First-principles data

Within HSE, RbLaZnSe3 in Cmcm is found to have a calculated smallest direct gap of 3.00 eV and a calculated band gap including spin-orbit coupling of 2.92 eV.

C11H13BrO2Se in Cc was studied in r²SCAN+rVV10, where its calculated smallest direct gap equals 2.99 eV.

Within HSE, CsErP2O7 in P21/c (remark: 4f levels left out) is found to have a calculated smallest direct gap of 6.99 eV.

Ga3TlCs2F12 in R-3m was studied in HSE, where its calculated smallest direct gap equals 6.24 eV, its calculated band gap including spin-orbit coupling equals 6.04 eV and its calculated lowest direct energy gap with spin–orbit effects equals 6.13 eV.